A neutral N vacancy (site 3 of 3) in Ti3CrN4 in Pmmm (32-atom cell) was studied in PBEsol+DMFT, where its largest persistent d-electron local moment in the paramagnet equals 1.805 Bohr magnetons and its largest instantaneous d-shell moment m_inst equals 2.438 Bohr magnetons.
Within PBEsol+DMFT, YCo₃B₂ in P6/mmm, hexagonal is found to have a largest persistent d-electron local moment in the paramagnet of 0.145 Bohr magnetons, a largest instantaneous d-shell moment m_inst of 1.420 Bohr magnetons and a ratio of the quasiparticle effective mass to the band mass of 1.322.
Within PBEsol+DMFT, ScCoC₂ in P4/nmm, tetragonal is found to have a largest persistent d-electron local moment in the paramagnet of 0.071 Bohr magnetons, a largest instantaneous d-shell moment m_inst of 1.417 Bohr magnetons and a ratio of the quasiparticle effective mass to the band mass of 1.189.
Within PBEsol+DMFT, Ti₂Cu₃Ga in P2/m, monoclinic is found to have a largest persistent d-electron local moment in the paramagnet of 0.486 Bohr magnetons, a largest instantaneous d-shell moment m_inst of 1.714 Bohr magnetons and a ratio of the quasiparticle effective mass to the band mass of 1.336.
Within PBEsol+DMFT, Mn₂FeSn₃ in Cmmm, orthorhombic is found to have a largest persistent d-electron local moment in the paramagnet of 2.433 Bohr magnetons and a largest instantaneous d-shell moment m_inst of 2.876 Bohr magnetons.
Within PBEsol+DMFT, a neutral Al vacancy (14-fold site) in MnCu3Al4 in P4/mmm (32-atom cell) is found to have a largest persistent d-electron local moment in the paramagnet of 2.825 Bohr magnetons and a largest instantaneous d-shell moment m_inst of 3.138 Bohr magnetons.
Within PBEsol+DMFT, LiMgFeO3 in Imm2 (+1.5% uniaxial strain along [001], other dimensions held) is found to have a largest persistent d-electron local moment in the paramagnet of 4.706 Bohr magnetons and a largest instantaneous d-shell moment m_inst of 4.732 Bohr magnetons.
Within PBEsol+DMFT, La₂CrCu₃P₄ in P4̄m2, tetragonal is found to have a largest persistent d-electron local moment in the paramagnet of 4.004 Bohr magnetons and a largest instantaneous d-shell moment m_inst of 4.137 Bohr magnetons.
Within PBEsol+DMFT, NiPdGe₂O₈ in Imm2, orthorhombic is found to have a largest persistent d-electron local moment in the paramagnet of 0.046 Bohr magnetons and a largest instantaneous d-shell moment m_inst of 1.186 Bohr magnetons.
Within PBEsol+DMFT, Nb₃WFe₂ in P4/mmm, tetragonal is found to have a largest persistent d-electron local moment in the paramagnet of 0.710 Bohr magnetons, a largest instantaneous d-shell moment m_inst of 1.871 Bohr magnetons and a ratio of the quasiparticle effective mass to the band mass of 1.806.
Within PBEsol+DMFT, MgRh₄CoGa₂ in P4/mmm, tetragonal (+1.2% shear deformation between [001] and [110]) is found to have a largest persistent d-electron local moment in the paramagnet of 1.962 Bohr magnetons and a largest instantaneous d-shell moment m_inst of 2.083 Bohr magnetons.
MnCoZn2 in I4/mmm was studied in PBEsol+DMFT, where its largest persistent d-electron local moment in the paramagnet equals 3.159 Bohr magnetons and its largest instantaneous d-shell moment m_inst equals 3.353 Bohr magnetons.
Ni2Fe in P2/m was studied in PBEsol+DMFT, where its largest persistent d-electron local moment in the paramagnet equals 2.197 Bohr magnetons and its largest instantaneous d-shell moment m_inst equals 2.564 Bohr magnetons.
Within PBEsol+DMFT, V₂Re₇ in P3̄m1, trigonal is found to have a largest persistent d-electron local moment in the paramagnet of 0.119 Bohr magnetons, a largest instantaneous d-shell moment m_inst of 1.754 Bohr magnetons and a ratio of the quasiparticle effective mass to the band mass of 1.063.
A Ga dopant on a Co site in Fe₂Co in P3̄m1, trigonal (substituted fraction x = 1/9) was studied in PBEsol+DMFT, where its largest persistent d-electron local moment in the paramagnet equals 2.046 Bohr magnetons and its largest instantaneous d-shell moment m_inst equals 2.470 Bohr magnetons.
Within PBEsol+DMFT, Ni₃InSnSe₂ in R3̄m, rhombohedral is found to have a largest persistent d-electron local moment in the paramagnet of 0.065 Bohr magnetons, a largest instantaneous d-shell moment m_inst of 0.979 Bohr magnetons and a ratio of the quasiparticle effective mass to the band mass of 1.231.